{"compound": "Ru3Ni5", "space_group": "Cmmm", "method": "PBEsol+DMFT", "electronic specific heat coefficient Cel/T [mJ/(mol K²)]": 46.432}